At the r2SCAN+rVV10 level, Li2BaTiSe4 [I-42m] shows a magnetic moment of 0.00 μB per formula unit. At the r2SCAN+U level, KSrNpBr6 [P-31c] shows a total spin moment of 4.00 μB/formula unit. According to r2SCAN+rVV10, Ru$_2$AgP$_3$ [Pnma] has a net moment per formula unit of 0.00 μB. According to rev-vdW-DF2, Mg$_2$In$_2$S$_5$ [P$\bar{3}$m1] has a net moment per formula unit of 0.00 μB. At the DFT-r2SCAN level, AgFeS$_2$ (silver iron sulfide) [P$\bar{4}$m2] shows a total spin moment of 0.00 μB per formula unit. According to DFT-r2SCAN, MnRhCuGa [F$\bar{4}$3m] has a magnetic moment per formula unit of 0.00 μB. According to DFT-r2SCAN, La2NF [R-3m] has a total spin moment of 0.00 μB/formula unit. According to DFT-r2SCAN, Y$_2$Co$_3$Al [R$\bar{3}$m] has a magnetic moment of 4.00 μB/formula unit. At the DFT-r2SCAN level, LiBiSe$_2$ [Fd$\bar{3}$m] shows a magnetic moment of 0.00 μB per formula unit. According to r2SCAN+rVV10, CsYI$_3$ [P6$_3$/mmc] has a net moment per formula unit of 0.00 μB. According to DFT-r2SCAN, Ca$_4$PdO$_6$ [R$\bar{3}$c] has a net moment of 0.00 μB/formula unit. At the r2SCAN+rVV10 level, MgTaSbO$_6$ [P$\bar{4}$2$_1$m] shows a net magnetic moment of 0.00 μB per formula unit. At the RPBE level, Fe$_3$CoPt$_3$Ni$_5$ [Pmm2] (remark: another spin order may be lower) shows a total magnetic moment of 15.41 μB/formula unit. According to TPSSh, LiFeHf$_2$O$_6$ [R3] (remark: another spin order may be lower) has a net moment per formula unit of 5.0 μB. At the r2SCAN+rVV10 level, HfV2Se6 [C2/m] shows a total magnetic moment of 2.21 μB per formula unit. At the r2SCAN+rVV10 level, Cs$_2$KAs [P6$_3$/mmc] shows a magnetic moment of 0.00 μB per formula unit. According to DFT-HSE06, RhNi$_4$ [I4/m] has a magnetic moment of 4.21 μB per formula unit. According to DFT-r2SCAN, ThMn$_2$CoGe [I4mm] has a magnetic moment per formula unit of 0.00 μB. At the DFT-r2SCAN level, NbFeB [Pmma] shows a net moment of 0.00 μB/formula unit. According to r2SCAN+rVV10, half-Heusler ScNiBi [F$\bar{4}$3m] has a magnetic moment of 0.00 μB/formula unit. At the DFT-r2SCAN level, MgMnRh$_4$Ga$_2$ [P4/mmm] shows a total magnetization per formula unit of 0.00 μB. According to DFT-PBE, TaNiB [Cmcm] has a total magnetic moment of 0.00 μB per formula unit. According to DFT-PBE, CoAg [R$\bar{3}$m] (remark: another spin order may be lower) has a magnetic moment per formula unit of 1.67 μB. According to DFT-r2SCAN, Li$_4$SrO [P4/nmm] has a magnetic moment of 0.00 μB per formula unit.